AlS (space group No. 194) / LDA / cell volume: 167.3 Å³ / number of atoms in the cell: 8
CaLiAuAl (space group Cmc21) / r2SCAN / cell volume V: 339.9 Å³ / number of formula units Z: 4 / volume per atom: 21.24 Å³
Bi8Te3 (space group No. 166) / HSE06+D3 / conventional cell volume (hexagonal axes): 1066 Å³ / number of formula units Z: 3 / volume per atom: 32.30 Å³
OsBaK2O4 (space group No. 119) / r2SCAN / unit cell volume (Z = 2): 281.8 Å³ / volume per atom: 17.61 Å³
ReRa2AgO6 (space group No. 225) / OFR2 / volume of the unit cell: 612.8 Å³ / number of formula units Z: 4
Ge3Si4H2Se3Cl6 (space group No. 14) / r2SCAN+rVV10 / unit cell volume: 1807 Å³ / number of atoms in the cell: 72
CaB2O8H8 (space group No. 2) / r2SCAN+rVV10 / cell volume: 284.2 Å³ / number of formula units Z: 2
YCo3Ni2 (space group P6/mmm) / r2SCAN / volume of the conventional unit cell (6 atoms): 81.84 Å³
rhombohedral Ni3Se2 (space group R32) / PET-OMAD-S (machine-learned potential) / unit cell volume (hexagonal axes, Z = 3): 217.4 Å³ / volume per atom: 14.49 Å³
SrBePH (space group P3m1) / LDA / conventional cell volume: 57.18 Å³ / number of formula units Z: 1
BeMg3N2O (space group No. 123) / MACE-MPA-0+D3(BJ) (machine-learned potential) / cell volume: 70.27 Å³ / number of atoms in the cell: 7
NaAsF6 (space group R-3) / HSE06 / unit cell volume (hexagonal axes, Z = 3): 372.5 Å³